r²SCAN gives monoclinic La2Cu2In3 in C2/m a resistivity times mean free path along worst axis of 27.1 ×10⁻¹⁶ Ω m².
r²SCAN predicts that trigonal Ca3Pt9GeB2 in P-3m1 has a resistivity times mean free path along worst axis of 24.2 ×10⁻¹⁶ Ω m².
r²SCAN predicts that Y5RhPt2 in Pbam has a resistivity times mean free path along worst axis of 34.2 ×10⁻¹⁶ Ω m².
r²SCAN predicts that hexagonal GdMgCu in P-62m has a resistivity times mean free path along worst axis of 27.9 ×10⁻¹⁶ Ω m² and a spin polarisation of current of -10 %.